ScB3O6 (P63/m) by diffusion Monte Carlo on cohesion (with LDA's fixed nodes) → cohesive energy E_coh from diffusion quantum Monte Carlo 6.72 eV/atom
SiB2CS2 (P3m1) by diffusion Monte Carlo on cohesion (with LDA's fixed nodes) → cohesive energy E_coh from diffusion quantum Monte Carlo 5.49 eV/atom
Sr3(BO3)2 (R-3c) by diffusion Monte Carlo on cohesion (with LDA's fixed nodes) → cohesive energy E_coh from diffusion quantum Monte Carlo 6.16 eV/atom
MgB2C2 (Pnnm) by diffusion Monte Carlo on cohesion (with LDA's fixed nodes) → cohesive energy E_coh from diffusion quantum Monte Carlo 5.98 eV/atom